Simulation summary

Ag$_{2}$MnS$_{6}$Sb$_{2}$ (space group C2/m); r²SCAN; root-mean-square displacement of antimony atoms along a at 298 K 0.092 Å; root-mean-square displacement of antimony atoms along b at 298 K 0.094 Å; root-mean-square displacement of sulfur atoms along a at 298 K 0.119 Å; root-mean-square displacement of sulfur atoms along b at 298 K 0.115 Å
AsMgNi$_{2}$O$_{6}$ (space group P1); r2SCAN+U; root-mean-square displacement of magnesium atoms along a at 298 K 0.068 Å; root-mean-square displacement of magnesium atoms along b at 298 K 0.070 Å; Mg c-axis RMS displacement at 298 K 0.070 Å; root-mean-square displacement of nickel atoms along a at 298 K 0.058 Å; root-mean-square displacement of nickel atoms along b at 298 K 0.057 Å; Ni c-axis RMS displacement at 298 K 0.059 Å
RuSi$_{2}$ (space group Cmce); r²SCAN; root-mean-square displacement of ruthenium atoms along a at 298 K 0.050 Å; root-mean-square displacement of ruthenium atoms along b at 298 K 0.049 Å; Ru c-axis RMS displacement at 298 K 0.048 Å; root-mean-square displacement of silicon atoms along a at 298 K 0.061 Å; root-mean-square displacement of silicon atoms along b at 298 K 0.060 Å; Si c-axis RMS displacement at 298 K 0.061 Å
FeO$_{24}$P$_{6}$Ti$_{4}$ (space group P$\bar{1}$); r2SCAN+U; root-mean-square displacement of phosphorus atoms along a at 298 K 0.071 Å; root-mean-square displacement of phosphorus atoms along b at 298 K 0.071 Å; P c-axis RMS displacement at 298 K 0.071 Å; root-mean-square displacement of oxygen atoms along a at 298 K 0.100 Å; root-mean-square displacement of oxygen atoms along b at 298 K 0.100 Å; O c-axis RMS displacement at 298 K 0.100 Å